Simulation summary

With PBEsol, we obtain for CaMnF6 [R-3] (+1.5% biaxial strain in the (0001) plane) (remark: doubtful: two programs disagree under PBEsol) a V/N of 15 Å^3/atom.
With r2SCAN, we obtain for trigonal Si₅Y [P3̄m1, #164] a density ρ of 3.20 g cm⁻³, a decomposition energy ΔEd (compound minus competing phases) of 70 meV per atom, an E_coh of 4.83 eV per atom and a D(EF) of 0.25 per eV per atom.
With r2SCAN, we obtain for monoclinic ordered Mg₀.₇₅Zn₀.₂₅Ga [C2/m, #12] a 400–700 nm absorption cross section per volume of a sphere in water in the small-particle limit of 7.3 μm²/μm³ and a 700–1350 nm absorption cross section per volume of a sphere in water in the small-particle limit of 2.7 μm²/μm³.
With PBEsol, we obtain for monoclinic GeRh₅ [C2/m, #12] (at 3 GPa) a D(E) averaged from about 0.2 eV below to about 0.2 eV above EF of 1.133 states/eV per atom.
Calculations on orthorhombic AsPSnZn (101) [I2₁2₁2₁, #24] (outermost layer half a layer of P, subsurface Zn, from the bulk band edges) with HSE06 yield a conduction band minimum below the vacuum level of 3.9 eV.
Calculations on rhombohedral CuRb₃S₂ [R3̄c, #167] with r2SCAN+rVV10 yield an E_hull of 0.0 meV per atom, an E_coh of 3.19 eV per atom and a density ρ of 3.17 g cm⁻³.
Calculations on tetragonal ordered YPt₂In₀.₅Ga₁.₅ [P4̄m2, #115] with r2SCAN yield a Fermi-level density of states of 0.49 per eV per atom.
Calculations on monoclinic Ca₂PtSb [P2₁/m, #11] with r2SCAN+rVV10 yield a ħω_p of 2.73 eV, a Fermi-surface rms average of vF of 3.44 ×10⁵ m/s, a ρ0 × λ of 24.6 ×10⁻¹⁶ Ω m², a minimum plasma frequency of 1.36 eV, a plasma frequency along the direction where it is highest of 3.83 eV and a product of resistivity and electron mean free path along the most favourable axis of 13.7 ×10⁻¹⁶ Ω m².
Calculations on substitutional Cr on the Nb site (Cr_Nb) (6-fold site) in tetragonal Nb₃Si₂ [P4/mbm, #127] (1 in 18) with HSE06 yield a D(E) averaged from about 0.4 eV below to about 0.4 eV above EF of 0.404 states/eV per atom, a spin polarization P close to the Fermi level of 5.04 %, a net μ_spin per cell of 4.211 μB and a maximum site-projected spin moment of 3.369 μB.
With r2SCAN, we obtain for trigonal O₆PbPdU [P3̄1c, #163] a shortest Pd–O distance of 2.01 angstrom, a shortest U–O distance of 2.09 angstrom and a shortest Pb–O distance of 2.52 angstrom.
With r2SCAN, we obtain for Ga2AlAsSb2 [P3m1] (+0.75% uniaxial strain along [0001]) a lowest Γ-point phonon frequency excluding acoustic modes (imaginary reported as negative) of 47.85 cm^-1.
With r2SCAN, we obtain for Mg3B7O13F [R3c] (at 300 K) a phonon thermal conductivity (κph) of 15 W m⁻¹ K⁻¹, an isotope-pure lattice thermal conductivity (LTC) of 15 W m⁻¹ K⁻¹, a phonon thermal conductivity for a grain size of 100 nm of 7.8 W m⁻¹ K⁻¹, a thermal diffusivity of the lattice of 6.4 mm²/s, a volumetric heat capacity at constant volume of 2.40 MJ/(m³ K) and a heat-capacity-weighted anharmonic linewidth (% of frequency) of 0.74.